Calculated properties

Crystal; Space group; Case; Method; Remark; Result
AlTeO3F; P21/c, monoclinic; at 600 K; r²SCAN; -; "lattice thermal conductivity κ_L of an individual 100 nm crystallite along the a axis 3.3 W m-1 K-1; intragrain lattice thermal conductivity along b for a grain size of 100 nm 3.5 W m-1 K-1; grain-interior phonon thermal conductivity parallel to c at 100 nm grain size 3.5 W m-1 K-1"
GaH2P3O10·2H2O; P2/c, monoclinic; -; r2SCAN+rVV10 shifted to the HSE06 gap; -; "n(589 nm) at 12° from c 1.54; refractive index at 589 nm in a direction 18° from the a axis 1.56; n_b(589 nm) 1.57"
SrMg5Zn2; Immm; -; r²SCAN; -; "spectral reflectance R(λ) at 450 nm 72 %; spectral reflectance R(λ) at 550 nm 71 %; spectral reflectance R(λ) at 633 nm 74 %; spectral reflectance R(λ) at 650 nm 74 %"
FrRbK2OBr2; I4mm; on the lattice of FrRbK2OI2; GGA-PBEsol; doubtful; "average electronic part of the relative permittivity 2.827; orientationally averaged refractive index in the long-wavelength limit 1.681"